{"compound": "ordered SrTe0.75S0.25", "space_group": "Pm-3m", "system": "uniaxial strain ε = +1% along [001]", "method": "PBE0", "calculated Eg [eV]": 3.47}